r2SCAN meta-GGA predicts that AlLaPdSi2 (I-4m2) has a La 5d PDOS per atom integrated over occupied states of 2.4, an occupied La 5d band centre relative to EF of -3.13 eV, a La 4f PDOS per atom integrated over occupied states of 0.2, an occupied La 4f band centre relative to EF of -2.21 eV, a Pd 4d PDOS per atom integrated over occupied states of 9.2 and an occupied Pd 4d band centre relative to EF of -4.24 eV. r2SCAN meta-GGA predicts that Nb2RhTa2 (I4/mmm) has a Ta 5d PDOS per atom integrated over occupied states of 3.8, an occupied Ta 5d band centre relative to EF of -2.52 eV, a Nb 4d PDOS per atom integrated over occupied states of 4.3, an occupied Nb 4d band centre relative to EF of -1.93 eV, a Rh 4d PDOS per atom integrated over occupied states of 8.2 and an occupied Rh 4d band centre relative to EF of -3.52 eV. r2SCAN+rVV10 predicts that C24H24N2O2 (P-1) has a C 2p PDOS per atom integrated over occupied states of 2.8, an occupied C 2p band centre relative to the VBM of -4.78 eV, a H 1s PDOS per atom integrated over occupied states of 0.7, an occupied H 1s band centre relative to the VBM of -4.67 eV, an O 2p PDOS per atom integrated over occupied states of 4.5 and an occupied O 2p band centre relative to the VBM of -4.01 eV. r2SCAN meta-GGA predicts that Al3CoGd3Ge2 (P-62m) has a Gd 5d PDOS per atom integrated over occupied states of 2.3, an occupied Gd 5d band centre relative to EF of -2.55 eV, a Gd 4f PDOS per atom integrated over occupied states of 7.0, an occupied Gd 4f band centre relative to EF of -5.15 eV, a Co 3d PDOS per atom integrated over occupied states of 7.9 and an occupied Co 3d band centre relative to EF of -1.82 eV. r2SCAN+rVV10 gives Br6RbSn2Tl (C2/c) a Rb 4p PDOS per atom integrated over occupied states of 6.0, an occupied Rb 4p band centre relative to the VBM of -9.89 eV, a Tl 6s PDOS per atom integrated over occupied states of 2.0, an occupied Tl 6s band centre relative to the VBM of -3.99 eV, a Tl 6p PDOS per atom integrated over occupied states of 0.8 and a Sn 5s PDOS per atom integrated over occupied states of 1.8. r2SCAN+rVV10 gives Te6Y5 (C2/m) an Y 4d PDOS per atom integrated over occupied states of 2.1, a Te 5s PDOS per atom integrated over occupied states of 1.7, an occupied Te 5s band centre relative to EF of -12.41 eV, a Te 5p PDOS per atom integrated over occupied states of 4.5 and an occupied Te 5p band centre relative to EF of -4.04 eV. r2SCAN meta-GGA gives Pd12Sn3Sb (P4/mmm) a Pd 4d PDOS per atom integrated over occupied states of 9.4, an occupied Pd 4d band centre relative to EF of -3.11 eV, a Sn 5s PDOS per atom integrated over occupied states of 1.4, an occupied Sn 5s band centre relative to EF of -7.90 eV, a Sn 5p PDOS per atom integrated over occupied states of 2.4 and an occupied Sn 5p band centre relative to EF of -4.56 eV. r2SCAN meta-GGA predicts that Mg5Cu2Ga5 (C2/m) has a Cu 3d PDOS per atom integrated over occupied states of 9.7, an occupied Cu 3d band centre relative to EF of -3.69 eV, a Ga 4s PDOS per atom integrated over occupied states of 1.5, an occupied Ga 4s band centre relative to EF of -6.48 eV, a Ga 4p PDOS per atom integrated over occupied states of 3.0 and an occupied Ga 4p band centre relative to EF of -3.09 eV. r2SCAN meta-GGA gives Al4Ga7Zn (P-1) an Al 3p PDOS per atom integrated over occupied states of 1.9 and an occupied Al 3p band centre relative to EF of -4.80 eV. r2SCAN meta-GGA predicts that Ag4BaCa2Mg (R-3m) has a Ba 5p PDOS per atom integrated over occupied states of 6.0, an occupied Ba 5p band centre relative to EF of -14.29 eV, an Ag 4d PDOS per atom integrated over occupied states of 9.9 and an occupied Ag 4d band centre relative to EF of -5.05 eV. r2SCAN+rVV10 predicts that C16H14FeN2O4S (P-1) has a C 2p PDOS per atom integrated over occupied states of 2.6, an occupied C 2p band centre relative to the VBM of -5.71 eV, an O 2p PDOS per atom integrated over occupied states of 4.5, an occupied O 2p band centre relative to the VBM of -5.60 eV, a S 3p PDOS per atom integrated over occupied states of 4.4 and an occupied S 3p band centre relative to the VBM of -2.20 eV. r2SCAN meta-GGA predicts that Mg4Sn3 (Immm) has a Sn 5s PDOS per atom integrated over occupied states of 1.8, an occupied Sn 5s band centre relative to EF of -7.25 eV, a Sn 5p PDOS per atom integrated over occupied states of 3.5 and an occupied Sn 5p band centre relative to EF of -2.98 eV. r2SCAN+rVV10 predicts that H2Rb2S4Th (C2/m) has a Rb 4p PDOS per atom integrated over occupied states of 6.0, an occupied Rb 4p band centre relative to the VBM of -10.02 eV, a Th 6d PDOS per atom integrated over occupied states of 2.2, a Th 5f PDOS per atom integrated over occupied states of 0.6, an occupied Th 5f band centre relative to the VBM of -0.77 eV and a H 1s PDOS per atom integrated over occupied states of 0.5. r2SCAN+rVV10 predicts that Bi2In3Sr2 (C2/m) has an In 5s PDOS per atom integrated over occupied states of 1.4, an occupied In 5s band centre relative to EF of -5.34 eV, an In 5p PDOS per atom integrated over occupied states of 2.2, a Bi 6s PDOS per atom integrated over occupied states of 1.8, an occupied Bi 6s band centre relative to EF of -11.02 eV and a Bi 6p PDOS per atom integrated over occupied states of 3.8. r2SCAN+rVV10 gives Cs4P2Zn (R-3m) a Cs 5p PDOS per atom integrated over occupied states of 6.0, an occupied Cs 5p band centre relative to the VBM of -9.54 eV, a Zn 3d PDOS per atom integrated over occupied states of 9.9, an occupied Zn 3d band centre relative to the VBM of -6.71 eV, a P 3p PDOS per atom integrated over occupied states of 4.7 and an occupied P 3p band centre relative to the VBM of -0.87 eV. r2SCAN meta-GGA gives HfZrTiNi2Pd2As4 (Pm) an As 4p PDOS per atom integrated over occupied states of 3.8 and an occupied As 4p band centre relative to EF of -4.30 eV.